Calculated properties

Crystal & Space group & Theory & Result \\
\hline
Ba1 Ge2 O6 Pb1 & P4/mmm & MACE-MPA-0 (machine-learned potential) & volume of the conventional unit cell (Z = 1) 122.9 Å³ \\
potassium thallium fluoride KTlF₂ & Fm-3m & r2SCAN & volume of the conventional unit cell (16 atoms) 288.5 Å³ \\
LiCuSn2Te3 & R3m & HSE06 & unit cell volume (hexagonal axes) 575.8 Å³; number of atoms in the cell 21 \\
PdCu & R-3m & PBEsol & unit-cell volume (hexagonal axes) 78.64 Å³; number of formula units Z 3; volume per atom 13.11 Å³ \\
Ce3MgIr8 & R3m & r2SCAN & volume of the conventional unit cell (hexagonal axes) 640.4 Å³; number of formula units Z 3 \\
S1 Se1 W1 & P3m1 & HSE06+D3 & volume of the conventional unit cell (Z = 3) 172.0 Å³; volume per atom 19.11 Å³ \\
Al2(CN2)3 & R-3c & r2SCAN & volume of the conventional unit cell (hexagonal axes) 700.9 Å³; number of formula units Z 6 \\
In2 O16 Rb2 Te6 & P-1 & PBE0 & unit cell volume (26 atoms) 470.6 Å³ \\
Ni-Pt-Bi compound NiPtBi₃ & P2₁/m & PBEsol & unit-cell volume 228.3 Å³; number of atoms in the cell 10 \\
nickel platinum selenide NiPtSe₂ & P-3m1 & PBE & volume of the conventional unit cell (4 atoms) 69.22 Å³; volume per atom 17.30 Å³ \\
Zr-Pd-Ag compound ZrPd₂Ag & P4/mmm & SevenNet-0 (machine-learned potential) & volume of the unit cell (Z = 1) 70.73 Å³; volume per atom 17.68 Å³ \\
titanium niobium selenide TiNbSe₄ & P2/m & r2SCAN+rVV10 & cell volume V 132.5 Å³; number of atoms in the cell 6; volume per atom 22.09 Å³ \\